Calculated properties

Compound  Symmetry  Functional  Result
HgSe3Zn2  Cc  PBEsol  conventional cell volume 582.5 Å³; number of atoms in the cell 24
H2O7Ti3  C2/m  LAK  cell volume V (Z = 4) 563.5 Å³; volume per atom 11.74 Å³
AuClI2Na4  P-1  r2SCAN  unit cell volume (Z = 2) 462.6 Å³; volume per atom 28.91 Å³
NaRbTe3Ti  Cmcm  r2SCAN+rVV10  unit cell volume (Z = 4) 897.1 Å³
CoCu5  P2/m  PBEsol  cell volume (Z = 1) 66.98 Å³
Al2CoIr2MnTi2  P-4m2  MACE-MPA-0 (machine-learned potential)  unit cell volume 109.9 Å³; number of atoms in the cell 8
IrKTe2  P-3m1  PET-OMAD-S (machine-learned potential)  unit cell volume (Z = 1) 110.8 Å³
CaP4TiY2  P2/m  r2SCAN  cell volume V 168.5 Å³; number of atoms in the cell 8
Pd2Si4TiZr  P4mm  PBEsol  cell volume 121.1 Å³; number of formula units Z 1
Cu2NPZr6  C2/m  HSE06  unit-cell volume 360.5 Å³; number of atoms in the cell 20; volume per atom 18.03 Å³
Dy4Po3S4  C2/m  r2SCAN+rVV10  unit cell volume (22 atoms) 615.8 Å³
Cu2MgO3  Cmc2_1  PBE  cell volume (24 atoms) 287.3 Å³
C2NaO2  C2/m  OFR2  volume of the unit cell (20 atoms) 251.4 Å³
Al4Pt2V  R-3m  r2SCAN  conventional cell volume (hexagonal axes, 21 atoms) 324.4 Å³
HfSe4Sn  P2_1/m  MACE-MPA-0+D3(BJ) (machine-learned potential)  volume of the unit cell (Z = 2) 302.7 Å³; volume per atom 25.22 Å³
B2GaSb3  Imm2  r2SCAN  unit cell volume (Z = 2) 255.8 Å³; volume per atom 21.31 Å³
AgAlCdTe3  Cm  r2SCAN+rVV10  conventional cell volume (12 atoms) 381.1 Å³; volume per atom 31.76 Å³
CCsN  Amm2  MACE-MPA-0 (machine-learned potential)  volume of the conventional unit cell (Z = 2) 160.9 Å³
AgAuLa  P-6m2  PBE  cell volume (Z = 1) 74.51 Å³; volume per atom 24.84 Å³
As2NiTm2  P6_3/mmc  PBE  conventional cell volume 200.3 Å³; number of formula units Z 2; volume per atom 20.03 Å³
CoCu7  Fm-3m  r2SCAN  volume of the conventional unit cell (32 atoms) 368.0 Å³
CdHg3Te4  R3m  Stillinger-Weber (force field)  conventional cell volume (hexagonal axes) 810.6 Å³; number of formula units Z 3
NNbTi  P4/nmm  HSE12+SOC  conventional cell volume (6 atoms) 76.51 Å³; volume per atom 12.75 Å³
Al2BiO6Rb  C2/m  r2SCAN+rVV10  unit-cell volume 312.0 Å³; number of formula units Z 2
HfN2Ti  P-6m2  r2SCAN  unit cell volume 42.36 Å³; number of formula units Z 1; volume per atom 10.59 Å³
chalcopyrite AgFeSe2  -  r2SCAN  volume of the conventional unit cell (16 atoms) 383.8 Å³
C6Cs2K4Pd3  C2/m  r2SCAN  unit-cell volume (30 atoms) 770.4 Å³; volume per atom 25.68 Å³
Al4BaSe7  Pc  SCAN  volume of the conventional unit cell 638.2 Å³; number of atoms in the cell 24; volume per atom 26.59 Å³
ClRe3Se4  P-1  r2SCAN+rVV10  unit-cell volume (16 atoms) 356.0 Å³
Ag3As4AuCa4  Imm2  HSE06  unit cell volume 541.3 Å³; number of atoms in the cell 24; volume per atom 22.55 Å³
FOSm  P6_3mc  vdW-DF-cx  unit cell volume 80.10 Å³; number of formula units Z 2; volume per atom 13.35 Å³
GeSiC3  Imm2  PET-MAD-S 1.6 (machine-learned potential)  volume of the conventional unit cell (20 atoms) 199.2 Å³